Calculated properties

[DFT-r2SCAN] Cu₆Sn₅ (space group C2/c), (112)-oriented surface (remark: on (112), C next to Cu, O to Cu and Sn): ΔE‡_diss(CO₂*, r²SCAN) = 1.37 eV, r2SCAN activation energy for CO₂ dissociation from the gas phase = 1.281 eV, adsorption energy ΔE_ads of CO₂ dissociated into neighboring fragments, calculated with r2SCAN = 1.08 eV, energy of the CO₂ dissociation transition state with the r2SCAN functional = 1.28 eV